Calculated properties

According to hybrid DFT (HSE06), the Vac(O)–Si(Hf) center in hafnon (HfSiO4) (remark: shallow levels aren't counted) has a q_max (most positive stable charge) of 2 e and a lowest stable charge state of -2 e.